formula; space group; theory; effective mass of holes in the c direction [m0]
C13H12AgN3O3; P-1; r2SCAN+rVV10; 4.0